Simulation summary

r²SCAN+rVV10 run on a-SiC (atomic ratio Si:C = 85:15, ρ = 2.435 g/cm³) (remark: a learned potential made the glass) finished: Young's modulus = 136.970 GPa, mean bond length = 2.234 Å, formation energy = 0.247 eV/atom, pressure = -1.462 GPa
r²SCAN+rVV10 run on a-SiN (atomic ratio Si:N = 77:23, ρ = 2.402 g/cm³) (remark: a learned potential made the glass) finished: Young's modulus = 133.917 GPa, mean bond length = 2.147 Å, formation energy = -0.199 eV/atom, pressure = -2.292 GPa
r²SCAN+rVV10 run on a-Si₉C (ρ = 2.202 g/cm³) (remark: a learned potential made the glass) finished: Young's modulus = 115.505 GPa, mean bond length = 2.303 Å, formation energy = 0.306 eV/atom, pressure = -3.965 GPa
r²SCAN+rVV10 run on amorphous Si53H37O10 at 1.941 g/cm³ (remark: a learned potential made the glass) finished: Young's modulus = 55.895 GPa, mean coordination = 3.675, mean bond length = 2.193 Å, formation energy = -0.279 eV/atom, pressure = 2.078 GPa
r²SCAN+rVV10 run on amorphous B61H33C6 at 1.911 g/cm³ (remark: a learned potential made the glass) finished: Young's modulus = 173.068 GPa, mean coordination = 5.818, mean bond length = 1.751 Å, formation energy = 0.097 eV/atom, pressure = 9.007 GPa
r²SCAN+rVV10 run on amorphous C58H28Si14 at 1.901 g/cm³ (remark: a learned potential made the glass) finished: Young's modulus = 124.791 GPa, mean coordination = 3.417, mean bond length = 1.669 Å, formation energy = 0.250 eV/atom, pressure = -0.414 GPa
DFT-r2SCAN run on CdIr2Se4 (space group Fd-3m) finished: Young's modulus = 99 GPa
r²SCAN+rVV10 run on a-Si:H (35 at.% H, ρ = 1.953 g/cm³) (remark: a learned potential made the glass) finished: Young's modulus = 68.438 GPa, mean coordination = 4.000, mean bond length = 2.348 Å, formation energy = 0.198 eV/atom, pressure = 1.025 GPa